DFT results

BaFe2O4 (barium monoferrite) (Cc) | r²SCAN+U | unit-cell volume 475.7 Å³ | number of formula units Z 4 | volume per atom 16.99 Å³
Ti3InN4 (Pm-3m) | r²SCAN | unit cell volume (Z = 1) 83.27 Å³
GeTe (germanium(II) telluride) (R-3m) | r²SCAN+rVV10 | unit cell volume (hexagonal axes) 341.8 Å³ | number of atoms in the cell 12
HfW2O8 (P-3m1) | r²SCAN+D3(BJ) | unit cell volume (Z = 1) 175.4 Å³
PdSeS (P3m1) | r²SCAN+D3(BJ) | unit cell volume 55.18 Å³ | number of atoms in the cell 3
FeCoB (Ima2) | r²SCAN | conventional cell volume (12 atoms) 106.2 Å³ | volume per atom 8.854 Å³
Cs3Tl3CdCl8 (R-3m) | r²SCAN+rVV10 | unit-cell volume (hexagonal axes) 1670 Å³ | number of formula units Z 3
PbCdC2O6 (R-3) | r²SCAN | unit cell volume (hexagonal axes) 391.5 Å³ | number of formula units Z 3
ZnHg2Cd2STe4 (Cm) | Stillinger-Weber (force field) | unit cell volume 613.0 Å³ | number of atoms in the cell 20
ZnPt3Sm4 (Pmm2) | r²SCAN | unit cell volume (Z = 1) 188.4 Å³
GaAlNi8Fe6 (Cmmm) | MACE-MPA-0 (machine-learned potential) | unit cell volume 373.7 Å³ | number of formula units Z 2 | volume per atom 11.68 Å³
Ga5Al3P4As4 (R3m) | MACE-MPA-0 (machine-learned potential) | conventional cell volume (hexagonal axes, 48 atoms) 1063 Å³